Calculated properties

DFT (PBEsol) run on In2ZrCl6 in P-3m1 finished: conventional cell volume (Z = 1) = 249.3 Å³
DFT-LDA run on GeSb2S2Te2 in R3m finished: conventional cell volume (hexagonal axes) = 525.9 Å³, number of formula units Z = 3
r2SCANh run on Ca16Ge15O46(CO2) in P-1 finished: conventional cell volume (80 atoms) = 835.2 Å³, volume per atom = 10.44 Å³
PET-OMat-S (machine-learned potential) run on AlGa3N3As in Cm finished: conventional cell volume (16 atoms) = 225.7 Å³